First-principles data

Q: What does DFT (r2SCAN) give for Cs2AgF4 (Cmce)?
A: The nearest neighbours (Ag–F) is 2.10 Å and the nearest neighbours (Cs–F) is 2.98 Å.

Task: estimate the DFT (r2SCAN) result for IrW₄Ta₅ (P4/mmm, No. 123).
Answer: absorption of a small sphere in water (400 to 700 nm) 14 μm²/μm³ and absorption of a small sphere in water (700 to 1350 nm) 3.8 μm²/μm³

Q: What does hybrid DFT (HSE06) give for PdV₂Si₂ (Immm, No. 71) (using the Ti₂PdSi₂ cell parameters)?
A: The lowest optical phonon at the zone centre (negative if imaginary) is 103.4 cm⁻¹.

Task: estimate the r2SCAN with HSE06 band edges result for Cr_{Sn} in Sn₇Ti₃O₂₀ (Cmmm, No. 65) (Wyckoff position 4l (0, 0.5, 0.1), growth limit with the lowest defect formation energy).
Answer: formation energy with Fermi level at valence band top (charge +2) -1.13 eV and formation energy with Fermi level at valence band top (charge -1) 2.30 eV